First-principles data

In4CoSr [Cmcm] / DFT (r2SCAN) / Sr 4d projected DOS at the Fermi level (states/eV per Sr atom): 0.35 / Co 3d projected DOS at the Fermi level (states/eV per Co atom): 0.86 / In 5s projected DOS at the Fermi level (states/eV per In atom): 0.056 / In 5p projected DOS at the Fermi level (states/eV per In atom): 0.29
zirconium [R-3m] / DFT (r2SCAN) / Zr 4d projected DOS at the Fermi level (states/eV per Zr atom): 0.90